Simulation summary

DFT (r2SCAN) gives monoclinic Sr3PdCu3 (No. 12) a field gradient Vzz (Pd) of 5.92 ×10²¹ V/m², a field gradient's asymmetry (Pd) of 0.22, a quadrupole coupling size (Pd) of 94.4 MHz and a highest NQR line (Pd) of 28.1 MHz. r2SCAN+rVV10 gives monoclinic RaYAgS3 (No. 12) a field gradient Vzz (Ag) of -5.14 ×10²¹ V/m², a field gradient's asymmetry (Ag) of 0.47, a field gradient Vzz (Ra) of -10.9 ×10²¹ V/m², a field gradient's asymmetry (Ra) of 0.30, a field gradient Vzz (Y) of -2.66 ×10²¹ V/m² and a field gradient's asymmetry (Y) of 0.45. DFT (r2SCAN) gives BaCu3Zn2 (Cmcm) a field gradient Vzz (Ba) of -8.92 ×10²¹ V/m², a field gradient's asymmetry (Ba) of 0.57, a quadrupole coupling size (Ba) of 50.9 MHz, a highest NQR line (Ba) of 26.8 MHz, a field gradient Vzz (Zn) of 2.23 ×10²¹ V/m² and a field gradient's asymmetry (Zn) of 0.72. DFT (r2SCAN) gives orthorhombic K2LiAlP2 (No. 72) a field gradient Vzz (P) of -2.51 ×10²¹ V/m² and a field gradient's asymmetry (P) of 0.01. r2SCAN+rVV10 gives monoclinic La6SbP3S2 (No. 12) a field gradient Vzz (Sb) of 1.60 ×10²¹ V/m², a field gradient's asymmetry (Sb) of 0.95, a quadrupole coupling size (Sb) of 21.0 MHz, a highest NQR line (Sb) of 5.61 MHz, a field gradient Vzz (S) of 0.41 ×10²¹ V/m² and a field gradient's asymmetry (S) of 0.94. DFT (r2SCAN) gives rhombohedral LiSr3Be3(BO3)3F4 (No. 160) a field gradient Vzz (B) of 2.74 ×10²¹ V/m², a field gradient's asymmetry (B) of 0.02, a quadrupole coupling size (B) of 2.69 MHz and a highest NQR line (B) of 1.35 MHz. r2SCAN+rVV10 gives Cs8AuBr3 (R-3m) a field gradient Vzz (Br) of 0.50 ×10²¹ V/m², a field gradient's asymmetry (Br) of 0.79, a quadrupole coupling size (Br) of 3.73 MHz and a highest NQR line (Br) of 2.05 MHz. DFT (r2SCAN) gives monoclinic Sc2Zr (No. 12) a field gradient Vzz (Zr) of 5.71 ×10²¹ V/m², a field gradient's asymmetry (Zr) of 0.74, a quadrupole coupling size (Zr) of 24.3 MHz and a highest NQR line (Zr) of 6.70 MHz. r2SCAN+U gives triclinic SrZnCr(PO4)2 (No. 2) a field gradient Vzz (Sr) of -7.02 ×10²¹ V/m², a field gradient's asymmetry (Sr) of 0.81, a quadrupole coupling size (Sr) of 51.7 MHz, a highest NQR line (Sr) of 8.14 MHz, a field gradient Vzz (Zn) of -6.51 ×10²¹ V/m² and a field gradient's asymmetry (Zn) of 0.28. DFT (r2SCAN) predicts that ScTaFeRu (P4mm) has a field gradient Vzz (Sc) of -0.47 ×10²¹ V/m², a field gradient's asymmetry (Sc) of 0.00, a quadrupole coupling size (Sc) of 2.49 MHz, a highest NQR line (Sc) of 0.533 MHz, a field gradient Vzz (Ta) of 4.18 ×10²¹ V/m² and a field gradient's asymmetry (Ta) of 0.00. r2SCAN+rVV10 gives orthorhombic TlHg3As2Cl3 (No. 57) a field gradient Vzz (Tl) of -4.71 ×10²¹ V/m², a field gradient's asymmetry (Tl) of 0.49, a field gradient Vzz (As) of 12.3 ×10²¹ V/m², a field gradient's asymmetry (As) of 0.13, a quadrupole coupling size (As) of 92.7 MHz and a highest NQR line (As) of 46.5 MHz. r2SCAN+rVV10 gives monoclinic Y6Sb2Te3Se (No. 12) a field gradient Vzz (Sb) of -1.45 ×10²¹ V/m², a field gradient's asymmetry (Sb) of 0.99, a quadrupole coupling size (Sb) of 19.0 MHz, a highest NQR line (Sb) of 5.04 MHz, a field gradient Vzz (Se) of -2.58 ×10²¹ V/m² and a field gradient's asymmetry (Se) of 0.47.